Calculated properties

compound  space group  functional  conventional cell volume [Å³]  number of formula units Z
Al₆BaIr  P4/mmm  DFT (r2SCAN)  164.2  1